DFT results

Within r2SCAN+rVV10, wurtzite mercury telluride is found to have a unit-cell volume of 139.2 Å³ and a number of atoms in the cell of 4. monoclinic strontium zinc tungstate was studied in CHGNet 0.3.0 (machine-learned potential), where its unit-cell volume equals 262.2 Å³ and its number of formula units Z equals 2. Al3AsN2 in Cm, no. 8 was studied in DFT-PBEsol, where its unit-cell volume (Z = 4) equals 332.7 Å³. Within DFT-HSE06, GaAl3BAs5 in R3m is found to have a unit-cell volume (hexagonal axes, Z = 3) of 632.8 Å³. Ba2CuPaS5 in Cmc2_1, no. 36 was studied in r2SCAN+rVV10, where its unit-cell volume (36 atoms) equals 918.0 Å³ and its volume per atom equals 25.50 Å³. Within DFT-r2SCAN, NbMo5 in Cmmm is found to have a unit-cell volume (12 atoms) of 191.8 Å³. C2Ge6Si7Sn in Imm2, no. 44 was studied in GFN1-xTB (tight binding), where its unit-cell volume equals 642.5 Å³ and its number of atoms in the cell equals 32. Cu3SeTe2 in Imm2, no. 44 was studied in DFT-r2SCAN, where its unit-cell volume (12 atoms) equals 278.0 Å³. O2SbTl in C2/c, no. 15 was studied in r2SCAN+rVV10, where its unit-cell volume equals 318.2 Å³ and its number of atoms in the cell equals 16. ScAl2N3 in I-4m2 was studied in DFT-PBEsol, where its unit-cell volume equals 140.1 Å³ and its number of formula units Z equals 2. NaIO4 (sodium periodate) in P2_1/c, no. 14 was studied in DFT-r2SCAN, where its unit-cell volume equals 305.8 Å³ and its number of formula units Z equals 4. CuO (cupric oxide) in P4_2/m, no. 84 was studied in DFT-r2SCAN, where its unit-cell volume (Z = 8) equals 159.8 Å³. AlCo2Cu5 in Pmm2, no. 25 was studied in DFT-PBEsol, where its unit-cell volume equals 91.20 Å³, its number of atoms in the cell equals 8 and its volume per atom equals 11.40 Å³. Within DFT-r2SCAN, Co4N in Pm-3m is found to have a unit-cell volume (Z = 1) of 50.98 Å³. Within DFT-r2SCAN, RbPaO3 in R-3m is found to have a unit-cell volume (hexagonal axes) of 920.2 Å³ and a number of atoms in the cell of 45. Within DFT-r2SCAN, HfO2TiZr2 in Pm, no. 6 is found to have a unit-cell volume of 89.56 Å³ and a number of formula units Z of 1. Within DFT-r2SCAN, HfTaW in Imma, no. 74 is found to have a unit-cell volume of 227.4 Å³, a number of atoms in the cell of 12 and a volume per atom of 18.95 Å³. Within mBEEF, Y3ScS4 in Pm-3m is found to have a unit-cell volume (Z = 1) of 163.6 Å³ and a volume per atom of 20.45 Å³. Within r2SCAN+rVV10, FeLa2S4 in P2_1/m, no. 11 is found to have a unit-cell volume of 638.7 Å³, a number of atoms in the cell of 28 and a volume per atom of 22.81 Å³. CdPd5 in P4/mmm, no. 123 was studied in PET-OMat-S (machine-learned potential), where its unit-cell volume (Z = 1) equals 96.27 Å³ and its volume per atom equals 16.04 Å³. hexagonal tungsten disilicide was studied in PET-OMat-S (machine-learned potential), where its unit-cell volume (Z = 3) equals 122.6 Å³. Sn2CdZnO4 in P4/mmm was studied in DFT-PBEsol, where its unit-cell volume equals 110.4 Å³ and its number of formula units Z equals 1. MgRu2W in P4/mmm, no. 123 was studied in DFT-r2SCAN, where its unit-cell volume (Z = 1) equals 59.52 Å³ and its volume per atom equals 14.88 Å³. CeRbS2 in R-3m, no. 166 was studied in B1WC, where its unit-cell volume (hexagonal axes) equals 348.1 Å³, its number of formula units Z equals 3 and its volume per atom equals 29.01 Å³. K3AlF6 (potassium hexafluoroaluminate) in I4/m, no. 87 was studied in DFT-HSE06, where its unit-cell volume (Z = 2) equals 315.6 Å³. Within r2SCAN+rVV10, In2S5Zn2 in R3m, no. 160 is found to have a unit-cell volume (hexagonal axes) of 588.3 Å³ and a number of formula units Z of 3. Al2Ga2O9Sb2 in Pbam, no. 55 was studied in r2SCAN+U, where its unit-cell volume equals 364.2 Å³, its number of formula units Z equals 2 and its volume per atom equals 12.14 Å³. O2SbY2 in I4/mmm, no. 139 was studied in DFT-r2SCAN, where its unit-cell volume (10 atoms) equals 196.2 Å³. Within PBE+U, MnCoNi4O8 in F-43m is found to have a unit-cell volume of 580.7 Å³ and a number of formula units Z of 4. beta-lithium phosphate was studied in DFT-r2SCAN, where its unit-cell volume (16 atoms) equals 153.3 Å³ and its volume per atom equals 9.580 Å³. zinc-blende GeSi in F-43m, no. 216 was studied in MS2, where its unit-cell volume equals 171.4 Å³ and its number of formula units Z equals 4. GaGeZn4 in Pmmm, no. 47 was studied in DFT-r2SCAN, where its unit-cell volume equals 95.04 Å³ and its number of atoms in the cell equals 6.